First-principles data

r2SCAN+rVV10 run on KAgCmTe3 (space group Cmcm) finished: Ag–Te nearest-neighbor distance = 2.77 Å, dNN(Cm–Te) = 3.11 Å, K–Te nearest-neighbor distance = 3.51 Å